{"compound": "In7AlSb8", "space_group": "F-43m", "method": "r2SCAN+rVV10 with the gap of HSE06, with independent particles", "optical constant k of the film at 193 nm": 2.26, "film RI at 193 nm": 0.83}
{"compound": "LaScCu2Si2", "space_group": "P-3m1", "method": "r2SCAN, with independent particles", "optical constant k of the film at 193 nm": 2.36, "film RI at 193 nm": 1.45, "film thickness required to reach an optical density of 3 at 193 nm [nm]": 46}
{"compound": "IrPdIn2", "space_group": "P21", "method": "r2SCAN+rVV10, with independent particles", "optical constant k of the film at 193 nm": 1.97, "film RI at 193 nm": 1.78, "film thickness required to reach an optical density of 3 at 193 nm [nm]": 54}